r2SCAN meta-GGA gives Eu₃Zr(PO₄)₄ (#8) a net magnetic moment of 19.00 μB per formula unit. r2SCAN meta-GGA predicts that CaYIr₃Pt (#160) has a total spin moment per formula unit of 0.00 μB. DFT-LDA gives V₆O₁₃ (#12) a total magnetic moment of 3.82 μB/formula unit. r2SCAN meta-GGA gives TcI₂Cl₂ (#13) a total magnetic moment of 0.00 μB/formula unit. r2SCAN meta-GGA predicts that KRu₂Ge₅ (#140) has a total magnetic moment of 0.00 μB/formula unit. r2SCAN meta-GGA gives CoV3N4 (P63/mmc) (remark: the magnetic order is undecided) a net magnetic moment of 1.97 μB per formula unit. r2SCAN meta-GGA gives ZnAlCl4 (P-3) a magnetic moment of 0.00 μB/formula unit. r2SCAN+rVV10 predicts that La₆RuI₁₀ (#2) has a total spin moment of 0.00 μB/formula unit. r2SCAN+rVV10 predicts that CsTlIn₂O₄ (#82) has a total magnetic moment of 0.00 μB/formula unit. MVS predicts that MnZn₄ (#229) (remark: not the ground state) has a net magnetic moment of 0.00 μB/formula unit. r2SCAN meta-GGA predicts that Ca₂HfZrO₆ (#14) has a total magnetic moment of 0.00 μB/formula unit. GGA-PBEsol gives NpMn2Si2 (P4/mmm) (remark: another spin order may be lower) a total magnetic moment of 3.66 μB per formula unit. DFT-LDA predicts that RbRhF₆ (#166) (remark: another spin order may be lower) has a net magnetic moment of 2.0 μB per formula unit. r2SCAN meta-GGA predicts that Ag₃IrCl₂F₆ (#12) has a magnetic moment per formula unit of 0.00 μB. r2SCAN meta-GGA predicts that Y₂O₂(CN₂) (#164) has a magnetic moment of 0.00 μB per formula unit. r2SCAN+U predicts that BeMnO₂ (#33) has a net moment per formula unit of 0.00 μB. r2SCAN meta-GGA gives Cs₄Mo₃O₁₀(OH)₂ (#2) a total magnetic moment of 0.00 μB/formula unit. r2SCAN meta-GGA predicts that Bi₁₅V₁₆AsO₆₄ (#119) has a total magnetic moment of 0.00 μB/formula unit. r2SCAN meta-GGA gives Li₂Ca₂Mg₂Sn₂Te₇ (#166) a total magnetic moment of 0.00 μB per formula unit. HSE06 hybrid DFT gives Ca₃UO₆ (#14) a magnetic moment of 0.00 μB/formula unit. r2SCAN meta-GGA predicts that SrZnO₂ (#152) has a magnetic moment of 0.00 μB per formula unit. r2SCAN meta-GGA predicts that W₂IrN (#187) has a magnetic moment of 0.00 μB per formula unit. GGA-PBEsol gives TiV₅Co₅Ir (#8) (remark: another spin order may be lower) a magnetic moment of 9.88 μB/formula unit. GGA-PBEsol predicts that CoIn₂Ni₂ (#107) (remark: another spin order may be lower) has a magnetic moment per formula unit of 1.48 μB. r2SCAN+rVV10 gives Au₂Ir₂Te₅ (#160) a total spin moment of 0.00 μB/formula unit. r2SCAN meta-GGA predicts that Sc₇HfMo₁₂O₄₈ (#1) has a magnetic moment of 0.00 μB/formula unit. r2SCAN meta-GGA predicts that Ba₃CaGeN₄ (#1) has a net magnetisation per formula unit of 0.00 μ_B. BEEF-vdW gives Ca₂CoO₃ (#71) a net moment per formula unit of 1.01 μB. r2SCAN+rVV10 gives IrCuAl2 (Fm-3m) a magnetic moment of 0.00 μB per formula unit. vdW-DF3-opt2 predicts that EuGa₂Se₄ (#70) has a net magnetic moment of 0.00 μB/formula unit. rev-vdW-DF2 predicts that Ta₂MoS₈ (#50) has a net magnetisation per formula unit of 0.00 μ_B. HSE06 hybrid DFT gives CaMn₂Sb₂ (#11) (remark: another spin order may be lower) a total magnetic moment of 9.90 μB/formula unit.